Within r2SCAN, LaMgAg2In2 (P-3m1) is found to have a stiffness coefficient c11 of 111 GPa, a stiffness coefficient c12 of 52.4 GPa, a stiffness coefficient c13 of 47.9 GPa, a stiffness coefficient c33 of 71.0 GPa, a stiffness coefficient c44 of 25.0 GPa and a stiffness coefficient c14 of 9.0 GPa.

Hf3Rh2C2 (I4/mmm) was studied in r2SCAN, where its stiffness coefficient c11 equals 391 GPa, its stiffness coefficient c12 equals 163 GPa, its stiffness coefficient c13 equals 106 GPa, its stiffness coefficient c33 equals 449 GPa, its stiffness coefficient c44 equals 86.5 GPa and its stiffness coefficient c66 equals 163 GPa.

Sr2Ag4Zn3In (P-4m2) was studied in r2SCAN, where its stiffness coefficient c11 equals 69.9 GPa, its stiffness coefficient c12 equals 42.6 GPa, its stiffness coefficient c13 equals 55.5 GPa, its stiffness coefficient c33 equals 75.2 GPa, its stiffness coefficient c44 equals 20.3 GPa and its stiffness coefficient c66 equals 14.1 GPa.

Within r2SCAN+rVV10, RbCeTeSe (R3m) is found to have a stiffness coefficient c11 of 61.5 GPa, a stiffness coefficient c12 of 18.1 GPa, a stiffness coefficient c13 of 21.2 GPa, a stiffness coefficient c33 of 49.9 GPa, a stiffness coefficient c44 of 21.5 GPa and a stiffness coefficient c14 of 8.9 GPa.

Within r2SCAN+rVV10, C7H8CuIN2O2 (P-1) is found to have a stiffness coefficient c45 of -1.9 GPa, a stiffness coefficient c46 of 4.1 GPa and a stiffness coefficient c56 of -1.3 GPa.

Within r2SCAN, ScZrN2 (R-3m) is found to have a stiffness coefficient c11 of 469 GPa, a stiffness coefficient c12 of 115 GPa, a stiffness coefficient c13 of 128 GPa, a stiffness coefficient c33 of 451 GPa, a stiffness coefficient c44 of 177 GPa and a stiffness coefficient c14 of 9.2 GPa.

Within r2SCAN, CaAg2Sn (Fm-3m) is found to have a stiffness coefficient c11 of 73.1 GPa, a stiffness coefficient c12 of 60.0 GPa and a stiffness coefficient c44 of 38.4 GPa.

Ag(PF6)2 (P-1) was studied in r2SCAN+rVV10, where its stiffness coefficient c24 equals 0.4 GPa, its stiffness coefficient c25 equals -0.4 GPa, its stiffness coefficient c26 equals 2.5 GPa, its stiffness coefficient c34 equals 4.4 GPa, its stiffness coefficient c35 equals -1.9 GPa and its stiffness coefficient c36 equals -4.3 GPa.

Within r2SCAN, CaMg2Al2N4 (Cm) is found to have a stiffness coefficient c11 of 229 GPa, a stiffness coefficient c12 of 74.5 GPa, a stiffness coefficient c13 of 104 GPa, a stiffness coefficient c22 of 290 GPa, a stiffness coefficient c23 of 72.1 GPa and a stiffness coefficient c33 of 235 GPa.

CeZnSn (P63/mmc) was studied in r2SCAN, where its stiffness coefficient c11 equals 135 GPa, its stiffness coefficient c12 equals 35.5 GPa, its stiffness coefficient c13 equals 38.8 GPa, its stiffness coefficient c33 equals 78.8 GPa and its stiffness coefficient c44 equals 54.2 GPa.

ordered Sr0.5Ca0.5Au2 (Immm) was studied in r2SCAN, where its stiffness coefficient c44 equals 18.4 GPa, its stiffness coefficient c55 equals 16.7 GPa and its stiffness coefficient c66 equals 25.1 GPa.

Within r2SCAN, Hf8C2O (C2/m) is found to have a stiffness coefficient c44 of 97.7 GPa, a stiffness coefficient c55 of 94.3 GPa and a stiffness coefficient c15 of -9.0 GPa.

TbNiAl4 (Cmcm) was studied in r2SCAN, where its stiffness coefficient c11 equals 192 GPa, its stiffness coefficient c12 equals 44.9 GPa, its stiffness coefficient c13 equals 77.8 GPa, its stiffness coefficient c22 equals 199 GPa, its stiffness coefficient c23 equals 57.3 GPa and its stiffness coefficient c33 equals 155 GPa.

Within r2SCAN, Nb2BS MAX phase is found to have a stiffness coefficient c11 of 335 GPa, a stiffness coefficient c12 of 95.4 GPa, a stiffness coefficient c13 of 131 GPa, a stiffness coefficient c33 of 340 GPa and a stiffness coefficient c44 of 149 GPa.

MnFe3P4 (Pm) was studied in r2SCAN, where its stiffness coefficient c11 equals 358 GPa, its stiffness coefficient c12 equals 88.1 GPa, its stiffness coefficient c13 equals 84.8 GPa, its stiffness coefficient c22 equals 225 GPa, its stiffness coefficient c23 equals 87.0 GPa and its stiffness coefficient c33 equals 360 GPa.

Ba3B6O11(OH)2 (Pc) was studied in r2SCAN, where its stiffness coefficient c44 equals 33.4 GPa, its stiffness coefficient c55 equals 38.2 GPa, its stiffness coefficient c66 equals 33.1 GPa, its stiffness coefficient c15 equals 0.3 GPa, its stiffness coefficient c25 equals 10.2 GPa and its stiffness coefficient c35 equals 5.1 GPa.

K3CuP2S7 (P21/c) was studied in r2SCAN+rVV10, where its stiffness coefficient c46 equals -0.1 GPa.

Within r2SCAN, Ti3TaNb4 (Immm) is found to have a stiffness coefficient c11 of 190 GPa, a stiffness coefficient c12 of 138 GPa, a stiffness coefficient c13 of 106 GPa, a stiffness coefficient c22 of 183 GPa, a stiffness coefficient c23 of 130 GPa and a stiffness coefficient c33 of 201 GPa.

Within r2SCAN+rVV10, KHgI3·H2O (Pna21) is found to have a stiffness coefficient c44 of 4.6 GPa, a stiffness coefficient c55 of 7.1 GPa and a stiffness coefficient c66 of 5.0 GPa.

BaCaZnSb2 (Cmc21) was studied in r2SCAN+rVV10, where its stiffness coefficient c44 equals 16.7 GPa, its stiffness coefficient c55 equals 27.9 GPa and its stiffness coefficient c66 equals 41.8 GPa.

Within r2SCAN, CoRhAl2 (P4/mmm) is found to have a stiffness coefficient c11 of 330 GPa, a stiffness coefficient c12 of 129 GPa, a stiffness coefficient c13 of 127 GPa, a stiffness coefficient c33 of 368 GPa, a stiffness coefficient c44 of 137 GPa and a stiffness coefficient c66 of 139 GPa.

YZr5N6 (C2/m) was studied in r2SCAN, where its stiffness coefficient c44 equals 179 GPa, its stiffness coefficient c55 equals 177 GPa, its stiffness coefficient c66 equals 154 GPa, its stiffness coefficient c15 equals -33.6 GPa, its stiffness coefficient c25 equals 34.0 GPa and its stiffness coefficient c35 equals -0.9 GPa.

Within r2SCAN, Y3Pd7Si4 (C2/m) is found to have a stiffness coefficient c11 of 205 GPa, a stiffness coefficient c12 of 102 GPa, a stiffness coefficient c13 of 96.0 GPa, a stiffness coefficient c22 of 193 GPa, a stiffness coefficient c23 of 110 GPa and a stiffness coefficient c33 of 225 GPa.

Within r2SCAN+rVV10, Pd3AuBi6Sb2 (R-3) is found to have a stiffness coefficient c15 of 0.1 GPa.